Calculated properties

Compound, Space group, Functional, Result
SnMgN₂, "P3m1, No. 156", PBEsol, conventional cell volume 56.15 Å³; number of formula units Z 1; volume per atom 14.04 Å³
TaWSi, P-62m, PET-OMat-S (machine-learned potential), cell volume 139.7 Å³; number of atoms in the cell 9